First-principles data

compound, space group, functional, remark, ratio of bulk to shear moduli (K/G), longitudinal sound velocity [km s⁻¹], transverse speed of sound [km s⁻¹], average speed of sound [km s⁻¹], ΘD [K], "κL,min [W m⁻¹ K⁻¹]"
Ti3Pt2Au, P4/mmm, DFT (r2SCAN), "metallic, and in good metals electrons carry most of the heat", 2.27, 4.83, 2.54, 2.84, 337, 0.87
Zn2SnGeP4, I-4, DFT (r2SCAN), -, 1.62, 5.73, 3.34, 3.70, 398, 0.90
Ni3PtGa3Al, R3, DFT (r2SCAN), "metallic, and in good metals electrons carry most of the heat", 2.45, 5.21, 2.68, 3.00, 381, 1.1
Bi3CuS5, C2/m, DFT (r2SCAN), -, 2.43, 3.08, 1.59, 1.78, 183, 0.42